DFT results

Sr2CuO2(CO3) (I4/m)
functional: r²SCAN
Cu 3d orbital occupancy per atom: 9.3
centroid of the occupied Cu 3d PDOS (E_VBM = 0): -2.55 eV
C 2p orbital occupancy per atom: 1.4
centroid of the occupied C 2p PDOS (E_VBM = 0): -7.84 eV
O 2p orbital occupancy per atom: 5.0
centroid of the occupied O 2p PDOS (E_VBM = 0): -4.07 eV

orthorhombic AgSbZn (Aem2, #39)
functional: r²SCAN
Ag 4d orbital occupancy per atom: 9.9
silver 4d band centre (filled states only, Fermi level at zero): -5.17 eV
Zn 3d orbital occupancy per atom: 10
zinc 3d band centre (filled states only, Fermi level at zero): -7.94 eV
Sb 5s orbital occupancy per atom: 1.8
antimony 5s band centre (filled states only, Fermi level at zero): -9.91 eV

trigonal AuInTe (P3m1, #156)
functional: r2SCAN+rVV10
Au 5d orbital occupancy per atom: 9.6
gold 5d band centre (filled states only, Fermi level at zero): -4.48 eV
In 5s orbital occupancy per atom: 1.4
indium 5s band centre (filled states only, Fermi level at zero): -5.11 eV
In 5p orbital occupancy per atom: 1.8
Te 5s orbital occupancy per atom: 1.8

monoclinic FeMn11O48P12 (Pm, #6)
functional: r2SCAN+U
O 2p orbital occupancy per atom: 5.0
centroid of the occupied O 2p PDOS (E_VBM = 0): -3.46 eV

orthorhombic CaZn6 (Pnma, #62)
functional: r²SCAN
Zn 3d orbital occupancy per atom: 10
zinc 3d band centre (filled states only, Fermi level at zero): -7.85 eV

monoclinic AtLa2NO (C2/m, #12)
functional: r2SCAN+rVV10
N 2p orbital occupancy per atom: 3.9
centroid of the occupied N 2p PDOS (E_VBM = 0): -0.79 eV
At 6p orbital occupancy per atom: 5.3
centroid of the occupied At 6p PDOS (E_VBM = 0): -2.65 eV

orthorhombic AsNbTi (Pnma, #62)
functional: r²SCAN
Ti 3d orbital occupancy per atom: 2.9
titanium 3d band centre (filled states only, Fermi level at zero): -1.98 eV
Nb 4d orbital occupancy per atom: 4.5
niobium 4d band centre (filled states only, Fermi level at zero): -2.62 eV
As 4s orbital occupancy per atom: 1.5
arsenic 4s band centre (filled states only, Fermi level at zero): -12.42 eV

monoclinic Cd5Cl12Sr (C2/m, #12)
functional: r2SCAN+rVV10
Cd 4d orbital occupancy per atom: 10
centroid of the occupied Cd 4d PDOS (E_VBM = 0): -6.35 eV
Cl 3p orbital occupancy per atom: 5.7
centroid of the occupied Cl 3p PDOS (E_VBM = 0): -1.28 eV

monoclinic AgAlCuF6 (C2/c, #15)
functional: r2SCAN+U
Ag 4d orbital occupancy per atom: 10
centroid of the occupied Ag 4d PDOS (E_VBM = 0): -0.65 eV
Cu 3d orbital occupancy per atom: 9.1
centroid of the occupied Cu 3d PDOS (E_VBM = 0): -4.32 eV
Al 3p orbital occupancy per atom: 0.5
centroid of the occupied Al 3p PDOS (E_VBM = 0): -5.77 eV

monoclinic Mg2NiSn2 (C2/m, #12)
functional: r²SCAN
Ni 3d orbital occupancy per atom: 9.0
nickel 3d band centre (filled states only, Fermi level at zero): -1.87 eV
Sn 5s orbital occupancy per atom: 1.6
tin 5s band centre (filled states only, Fermi level at zero): -7.63 eV
Sn 5p orbital occupancy per atom: 3.5
tin 5p band centre (filled states only, Fermi level at zero): -3.01 eV

orthorhombic Fe5Hf6Zn (Immm, #71)
functional: r²SCAN
Hf 5d orbital occupancy per atom: 3.2
hafnium 5d band centre (filled states only, Fermi level at zero): -2.27 eV
Fe 3d orbital occupancy per atom: 6.9
iron 3d band centre (filled states only, Fermi level at zero): -1.63 eV
Zn 3d orbital occupancy per atom: 9.9
zinc 3d band centre (filled states only, Fermi level at zero): -7.59 eV

orthorhombic SrTe2 (Pnma, #62)
functional: r2SCAN+rVV10
Te 5s orbital occupancy per atom: 1.9
centroid of the occupied Te 5s PDOS (E_VBM = 0): -10.65 eV
Te 5p orbital occupancy per atom: 4.7
centroid of the occupied Te 5p PDOS (E_VBM = 0): -2.24 eV

hexagonal Cr3GeV2 (P63/mmc, #194)
functional: r²SCAN
V 3d orbital occupancy per atom: 3.9
vanadium 3d band centre (filled states only, Fermi level at zero): -1.66 eV
Cr 3d orbital occupancy per atom: 5.2
chromium 3d band centre (filled states only, Fermi level at zero): -2.18 eV
Ge 4s orbital occupancy per atom: 1.3
germanium 4s band centre (filled states only, Fermi level at zero): -10.07 eV

orthorhombic Ga4InS7 (Pmn21, #31)
functional: r2SCAN+rVV10
In 5s orbital occupancy per atom: 1.3
centroid of the occupied In 5s PDOS (E_VBM = 0): -3.76 eV
In 5p orbital occupancy per atom: 1.2
Ga 4s orbital occupancy per atom: 0.9
centroid of the occupied Ga 4s PDOS (E_VBM = 0): -7.83 eV
Ga 4p orbital occupancy per atom: 1.7

cubic CaCu3O12Rh4 (Im-3, #204)
functional: r²SCAN
Cu 3d orbital occupancy per atom: 9.1
copper 3d band centre (filled states only, Fermi level at zero): -3.46 eV
Rh 4d orbital occupancy per atom: 7.1
rhodium 4d band centre (filled states only, Fermi level at zero): -3.37 eV
O 2p orbital occupancy per atom: 4.9
oxygen 2p band centre (filled states only, Fermi level at zero): -4.56 eV

tetragonal GaSb5Ti10 (I422, #97)
functional: r²SCAN
Sb 5s orbital occupancy per atom: 1.5
antimony 5s band centre (filled states only, Fermi level at zero): -10.59 eV
Sb 5p orbital occupancy per atom: 3.7
antimony 5p band centre (filled states only, Fermi level at zero): -3.96 eV